DFT results

Mo3 Ta4 [I4/mmm] by PBEsol → unit cell volume 231.0 Å³, number of atoms in the cell 14, volume per atom 16.50 Å³